{"compound": "S3 Sr1", "space_group": "P4̄2₁m, No. 113", "method": "r2SCAN, quasi-harmonic to first order, at constant pressure", "Cp(300 K) from r2SCAN [J/(mol K)]": 94.0}
{"compound": "B4 Fe4 Zn1", "space_group": "Immm, No. 71", "method": "r2SCAN, quasi-harmonic to first order, at constant pressure, with the electrons' part, if any", "Cp(300 K) from r2SCAN [J/(mol K)]": 171.0}